First-principles data

We ran r2SCAN shifted to the HSE06 gap on CuHf2F11 (C2/c) and found that its optical absorption edge at 1 μm⁻¹ (direct transitions only) is 3.11 eV, its theoretical absorption onset relative to the band gap is 0.26 eV, its optical absorption edge at 10 μm⁻¹ (direct transitions only) is 3.88 eV, its 589 nm absorption coefficient due to k-conserving transitions is 0.00 per μm and its maximum theoretical PV efficiency for a 0.5-micrometer-thick absorber (direct absorption only) is 3.8 %.